Computed values

DFT-HSE06 gives SrHgSn in No. 186 (uniaxial [0001] strain of +2%) a density of states N(E) averaged over approximately EF ± 0.2 eV of 0.097 states/eV per atom, an E_strain of 0.765 meV/atom and a σ (uniaxial, tension positive) of 0.353 GPa.
r2SCAN+rVV10 predicts that ZrNiSi3 in Cmmm has a density of states N(E) averaged over approximately EF ± 0.2 eV of 0.199 states/eV per atom.
DFT (LDA) predicts that HfFeRhIn in No. 216 (keeping the HfFeRhAl lattice) has a density of states N(E) averaged over approximately EF ± 0.2 eV of 0.163 states/eV per atom, an avg. Fermi velocity vF of 3.338 10⁵ m/s and a largest single-site spin moment (m_max) of 0.000 μB.
DFT-r2SCAN gives HfOs4Pt in No. 216 a density of states N(E) averaged over approximately EF ± 0.2 eV of 1.460 states/eV per atom.
DFT-PBEsol predicts that Nb4GeSn3 in No. 215 has a density of states N(E) averaged over approximately EF ± 0.2 eV of 1.325 states/eV per atom.
DFT-PBEsol gives CeIr in No. 194 a density of states N(E) averaged over approximately EF ± 0.2 eV of 2.091 states/eV per atom, an avg. Fermi velocity vF of 1.423 10⁵ m/s, a GH of 32.58 GPa, a Young's modulus (Voigt–Reuss–Hill average) of 90.11 GPa, a C11 of 166.3 GPa and a C12 of 117.0 GPa.
DFT-PBEsol gives the (010) surface of Ca2NiC2 in P-3m1 (8.9 Å film) a density of states N(E) averaged over approximately EF ± 0.2 eV of 0.518 states/eV per atom.
vdW-DF predicts that CuAl2-type Ta2Ni has a density of states N(E) averaged over approximately EF ± 0.2 eV of 1.026 states/eV per atom.
DFT-HSE06 predicts that Y3LuCo4 in No. 8 (P = 7.5 GPa) (remark: doubtful: it relaxed to a cell whose proportions differ from the given one's by over 8%) has a density of states N(E) averaged over approximately EF ± 0.2 eV of 0.386 states/eV per atom.
MGGAC predicts that TiCo4Al3 in No. 139 (P = 9 GPa) has a density of states N(E) averaged over approximately EF ± 0.2 eV of 0.468 states/eV per atom, a spin polarisation of the electronic states near the Fermi level of 69.82 % and a largest single-site spin moment (m_max) of 0.533 μB.
DFT-HSE06 gives YAg2Pb2 in No. 139 a density of states N(E) averaged over approximately EF ± 0.2 eV of 0.261 states/eV per atom.
rev-vdW-DF2 gives BaCaIr2N2 in No. 115 a density of states N(E) averaged over approximately EF ± 0.2 eV of 0.321 states/eV per atom.